Computed values

DFT (r2SCAN) run on orthorhombic Ni₃Mn₂O₇ (Cmc2₁) (remark: another spin order may be lower) finished: total magnetic moment = 10.28 μB per formula unit
DFT (LDA) run on MnN2Se2 (P-3m1) (remark: another spin order may be lower) finished: total magnetic moment = 2.64 μB per formula unit
r2SCAN+rVV10 run on FePd3Cu (Cmcm) finished: total magnetic moment = 4.16 μB per formula unit
DFT (PBE) run on FePt2Ni (P4/mmm) finished: total magnetic moment = 4.26 μB per formula unit